Simulation summary

According to SevenNet-l3i5 (machine-learned potential), Ga2AlN3 in Imm2, #44 has a conventional cell volume (Z = 2) of 136.3 Å³.